DFT results

| compound | symmetry | system | method | remark | result |
|---|---|---|---|---|---|
| Hf3Si2(101) surface | P4/mbm, #127 | thickness t = 9.6 Å | r2SCAN+SOC | - | density of electronic states g(E) within roughly 0.2 eV on either side of the Fermi level 0.736 states/eV per atom |
| Ga2GeMgN4(010) surface | Pmn21, #31 | - | r2SCAN | - | specific surface energy 1.8 J/m^2 |
| CoN4Na2O12 | P21/c, #14 | - | HSE06 | - | magnitude of the largest Co magnetic moment within atomic spheres 2.61 μ_B |
| a-C47H7Si46 (2.672 g/cm3) | - | - | r2SCAN+rVV10 | a learned potential made the glass | κ_min (Cahill-Pohl, 300 K) 1.6 W/m·K; Cahill-Pohl lower limit to the thermal conductivity at high T 2.5 W/m·K; longitudinal acoustic velocity 10.1 km s⁻¹; transverse speed of sound 6.39 km s⁻¹ |
| FNiSb | Pmmn, #59 | - | r2SCAN | has imaginary modes | most imaginary phonon frequency -38 cm-1; maximum phonon wavenumber 395 cm-1 |
| AuRhZr | P63/mmc, #194 | - | r2SCAN | - | unscreened free-electron (Drude) plasma energy 4.10 eV; smallest eigenvalue of the unscreened plasma frequency tensor 3.90 eV; ħω of the lowest plasmon 11.60 eV; fraction of incident sunlight absorbed by an opaque specimen 43 %; visible light transmission (VLT) through a 10 nm film 20 %; hyperbolic bandwidth 0.00 eV |
| AgCu2PS4 | I-42m | - | r2SCAN | - | static dielectric constant 10 |
| β-La2WO6 | P212121 | O vacancy, site 4a at 0.17 0.3 0.25 | DD-RSH-CAM | further charges may be stable | double donor level (+1/+2) above Ev 4.44 eV; double donor level (+1/+2) below Ec 1.36 eV; donor level (0/+1) above Ev 4.91 eV; donor ionization energy (0/+1) 0.88 eV |